First-principles data

- RbMnSe2 [I-4m2]: r2SCAN+rVV10 volume of the conventional unit cell (Z = 2) 221.4 Å³, volume per atom 27.68 Å³
- Al₆SbPAs₄ [Cm]: GGA-PBEsol volume of the conventional unit cell 562.7 Å³, number of atoms in the cell 24, volume per atom 23.45 Å³